First-principles data

At the GGA-PBEsol level, ordered Zn0.2Hg0.8S0.4Se0.6 (space group Imm2, No. 44) shows a unit cell volume (20 atoms) of 524.0 Å³.

At the SG4 level, intermetallic LaCu2Ga3 (space group P6/mmm, No. 191) shows a conventional cell volume of 101.5 Å³ and a number of atoms in the cell of 6.

According to MACE-MPA-0 (machine-learned potential), intermetallic ZrVRu2 (space group Fm-3m, No. 225) has a unit cell volume (16 atoms) of 251.2 Å³.

According to vdW-DF3-opt2, CdAsP (space group P3m1, No. 156) has a volume of the conventional unit cell of 62.35 Å³ and a number of atoms in the cell of 3.